First-principles data

We ran HSE06 on RbAg3HfS4 in P-43m and found that its calculated lowest direct bandgap is 3.17 eV, its calculated E_g (with SOC) is 2.34 eV and its calculated E_g^dir (with SOC) is 3.10 eV. We ran r2SCAN+rVV10 on Rb2PtTe2 in Immm and found that its shortest Pt–Te bond length is 2.65 Å and its shortest Rb–Te bond length is 3.61 Å.